Calculated properties

With r²SCAN, we obtain for PrPd2As2 [I4/mmm] (remark: metallic, and in good metals electrons carry most of the heat) an electronic thermal conductivity κe at 300 K estimated using the Wiedemann-Franz law of 22 W/m-K, a Pugh ratio (K/G) of 2.84, a speed of longitudinal sound waves of 4.41 km/s, a transverse acoustic velocity of 2.16 km/s, a mean sound speed of 2.42 km/s, a θ_Debye of 269 K and a κph,min of 0.68 W/m-K.